Calculated properties

silver magnesium aluminum selenide (AgMg₂AlSe₄) (#121) was studied in r2SCAN and r2SCAN+rVV10 (remark: signs depend on the cell's orientation), where its EO coefficient r63 equals 0.97 pm/V and its EO coefficient r41 equals 0.89 pm/V.
Within r²SCAN, MnPdAu2 (P4/mmm) is found to have a highest spin moment in any atom-centred sphere of 4.36 μB.
Within GGA-PBEsol, FePtNi₄ intermetallic (#12) is found to have a shortest Pt–neighbor distance in the first coordination shell of 2.530 Å and a maximum distance from Pt to its first-shell neighbors of 2.553 Å.
La₂ZnIn₃ intermetallic (#8) was studied in r²SCAN, where its Zn-site Vzz equals 2.05 ×10²¹ V/m², its η of the EFG at Zn equals 0.02, its Zn quadrupolar coupling constant CQ (absolute value) equals 6.04 MHz and its highest Zn NQR frequency equals 1.81 MHz.